First-principles data

At the DFT-PBEsol level, Mg₂Zn₃Al₂ [C2/m] shows a unit cell volume (Z = 2) of 233.5 Å³.
At the DFT-PBEsol level, Pb₅Sb [R32] shows a unit cell volume (hexagonal axes) of 528.6 Å³ and a number of formula units Z of 3.